formula & space group & theory & result \\
\hline
tetragonal Na$_{2}$HgSiS$_{4}$ & I$\bar{4}$2m & r²SCAN & unit cell volume (Z = 2) 389.6 Å³; volume per atom 24.35 Å³ \\
rock-salt titanium(III) nitride & Fm$\bar{3}$m & r²SCAN & unit cell volume 75.84 Å³; number of formula units Z 4 \\